Calculated properties

InPt4Sn7 [P-43m]
functional: r²SCAN
mean linear expansion coefficient α at 300 K: 11.84 ppm/K
average Grüneisen parameter at 300 K: 2.098
heat capacity at constant pressure (300 K): 300.2 J/(mol K)
third-law entropy at 298.15 K: 506.6 J/(mol K)

Cu6FeGeSe8 [F-43m]
functional: r²SCAN
energy above the hull (EAH): 18 meV atom⁻¹
energy of cohesion: 3.54 eV/atom
total density of states (TDOS) at EF: 0.65 per eV per atom
γ_bare: 24.5 mJ/(mol K²)
density ρ: 5.68 g/cm3

Co2La2Zn [C2/c]
functional: r²SCAN
energy above the hull (EAH): 120 meV atom⁻¹
energy of cohesion: 3.80 eV/atom
total density of states (TDOS) at EF: 0.58 per eV per atom
γ_bare: 6.85 mJ/(mol K²)
density ρ: 7.54 g/cm3

scacchite (manganese dichloride) (MnCl2)
functional: r2SCAN+U+rVV10
vibrational entropy at 50 K: 10.8 J/(mol K)
vibrational entropy at 100 K: 33.9 J/(mol K)
vibrational entropy at 200 K: 73.5 J/(mol K)
vibrational entropy at 298 K: 100.5 J/(mol K)
vibrational entropy at 600 K: 151.2 J/(mol K)
vibrational entropy at 1000 K: 189.0 J/(mol K)
experiment: standard entropy 117.1 J/(mol K) (298 K)

La3Co3Bi [P63/m], (0001) surface, 6.3 Å film
functional: PBEsol+DMFT
linear specific heat coefficient γ: 24.115 mJ/(mol K²)

Co2CrRu [I-4m2]
functional: PBEsol+DMFT
linear specific heat coefficient γ: 18.368 mJ/(mol K²)

(11-20)-oriented Co2P2Zr surface [P-3m1], 3.6 Å film
functional: PBEsol+DMFT
linear specific heat coefficient γ: 30.105 mJ/(mol K²)

As2BaCaPt2 [P-3m1]
functional: r²SCAN
energy above the hull (EAH): 27 meV atom⁻¹
energy of cohesion: 4.66 eV/atom
total density of states (TDOS) at EF: 0.62 per eV per atom
γ_bare: 8.76 mJ/(mol K²)
density ρ: 8.39 g/cm3
heat of formation with spin-orbit effects included: -1.102 eV/atom

SbSnV6 [Pm-3]
functional: r²SCAN
energy above the hull (EAH): 16 meV atom⁻¹
energy of cohesion: 4.43 eV/atom
total density of states (TDOS) at EF: 0.87 per eV per atom
γ_bare: 16.32 mJ/(mol K²)
density ρ: 7.61 g/cm3
heat of formation with spin-orbit effects included: -0.196 eV/atom

rhombohedral boron carbide (B4C)
functional: r²SCAN
heat capacity Cv at 50 K: 0.5 J/(mol K)
heat capacity Cv at 100 K: 4.5 J/(mol K)
heat capacity Cv at 200 K: 26.0 J/(mol K)
heat capacity Cv at 298 K: 51.0 J/(mol K)
heat capacity Cv at 600 K: 95.0 J/(mol K)
heat capacity Cv at 1000 K: 112.5 J/(mol K)
experiment: heat capacity 51 J/(mol K) (ceramic)

IrScTi [P-62m]
functional: PBEsol+DMFT
linear specific heat coefficient γ: 10.617 mJ/(mol K²)

PdNi3Ge2 [P4mm]
functional: PBEsol+DMFT
linear specific heat coefficient γ: 2.760 mJ/(mol K²)

Co4Ni3Pt [C2/m]
functional: PBEsol+DMFT
linear specific heat coefficient γ: 126.88 mJ/(mol K²)

As2La6PS3 [C2/m]
functional: r2SCAN+rVV10
energy above the hull (EAH): 4 meV atom⁻¹
energy of cohesion: 5.87 eV/atom
total density of states (TDOS) at EF: 0.36 per eV per atom
γ_bare: 10.2 mJ/(mol K²)
density ρ: 5.68 g/cm3

In4Pd5Sr2 [Fmmm]
functional: r²SCAN
energy above the hull (EAH): 62 meV atom⁻¹
energy of cohesion: 3.72 eV/atom
total density of states (TDOS) at EF: 0.36 per eV per atom
γ_bare: 9.2 mJ/(mol K²)
density ρ: 7.74 g/cm3

δ-Al3Ni2
functional: PBEsol+DMFT
linear specific heat coefficient γ: 3.510 mJ/(mol K²)

AuCa2Co3 [R-3m]
functional: PBEsol+DMFT
linear specific heat coefficient γ: 146.16 mJ/(mol K²)

Nb2AuC [R-3m]
functional: PBEsol+DMFT
linear specific heat coefficient γ: 5.412 mJ/(mol K²)

Sr2LuRuO6 [P21/c]
functional: r²SCAN
vibrational entropy at 50 K: 17 J/(mol K)
vibrational entropy at 100 K: 65 J/(mol K)
vibrational entropy at 200 K: 158 J/(mol K)
vibrational entropy at 298 K: 233 J/(mol K)
vibrational entropy at 600 K: 388 J/(mol K)
vibrational entropy at 1000 K: 510 J/(mol K)

Cu2Rh2Zn3 [R-3m]
functional: r²SCAN
energy above the hull (EAH): 89 meV atom⁻¹
energy of cohesion: 3.55 eV/atom
total density of states (TDOS) at EF: 0.42 per eV per atom
γ_bare: 6.86 mJ/(mol K²)
density ρ: 9.74 g/cm3

ordered W0.25Mo0.75 [P4/mmm]
functional: r²SCAN
energy above the hull (EAH): 3 meV atom⁻¹
energy of cohesion: 6.22 eV/atom
total density of states (TDOS) at EF: 0.51 per eV per atom
γ_bare: 1.19 mJ/(mol K²)
density ρ: 12.47 g/cm3
heat of formation with spin-orbit effects included: 0.004 eV/atom

Bi3LaRh2 [Pmc21]
functional: r²SCAN
energy above the hull (EAH): 101 meV atom⁻¹
energy of cohesion: 4.07 eV/atom
total density of states (TDOS) at EF: 0.63 per eV per atom
γ_bare: 8.88 mJ/(mol K²)
density ρ: 11.05 g/cm3
heat of formation with spin-orbit effects included: -0.428 eV/atom

CsDyCdTe3 [Cmcm]
functional: r2SCAN+rVV10
heat capacity Cv at 50 K: 90.6 J/(mol K)
heat capacity Cv at 100 K: 128.4 J/(mol K)
heat capacity Cv at 200 K: 144.0 J/(mol K)
heat capacity Cv at 298 K: 147.0 J/(mol K)
heat capacity Cv at 600 K: 148.8 J/(mol K)
heat capacity Cv at 1000 K: 149.4 J/(mol K)

Co2NiRh [P3m1]
functional: PBEsol+DMFT
linear specific heat coefficient γ: 52.96 mJ/(mol K²)

Ca2Pd3CuGa4 [P-4m2]
functional: r²SCAN
energy above the hull (EAH): 25 meV atom⁻¹
energy of cohesion: 3.82 eV/atom
total density of states (TDOS) at EF: 0.46 per eV per atom
γ_bare: 10.8 mJ/(mol K²)
density ρ: 6.62 g/cm3

Au3CaTi2 [P4/mmm]
functional: PBEsol+DMFT
linear specific heat coefficient γ: 34.206 mJ/(mol K²)

AlCuTi [Amm2]
functional: r²SCAN
energy above the hull (EAH): 35 meV atom⁻¹
energy of cohesion: 4.42 eV/atom
total density of states (TDOS) at EF: 0.43 per eV per atom
γ_bare: 3.00 mJ/(mol K²)
density ρ: 5.28 g/cm3

Au3Rh [Pm-3m]
functional: PET-OMAD-S (machine-learned potential)
mean linear expansion coefficient α at 300 K: 13.08 ppm/K
average Grüneisen parameter at 300 K: 2.923
heat capacity at constant pressure (300 K): 100.48 J/(mol K)
third-law entropy at 298.15 K: 169.80 J/(mol K)

Ge2Ni2Y [I4/mmm]
functional: PBEsol+DMFT
linear specific heat coefficient γ: 8.780 mJ/(mol K²)

Au2Nb [P6/mmm]
functional: PBEsol+DMFT
linear specific heat coefficient γ: 2.349 mJ/(mol K²)

PdTi2V2 [I4/mmm]
functional: r²SCAN
energy above the hull (EAH): 0.0 meV atom⁻¹
energy of cohesion: 4.85 eV/atom
total density of states (TDOS) at EF: 0.89 per eV per atom
γ_bare: 10.55 mJ/(mol K²)
density ρ: 6.85 g/cm3

amorphous In–S (15 at.% In and 85 at.% S)
functional: r2SCAN+rVV10
remark: a learned potential made the glass
S_vib at T = 300 K: 3.99 k_B per atom
zero-point vibrational energy: 39.9 meV atom⁻¹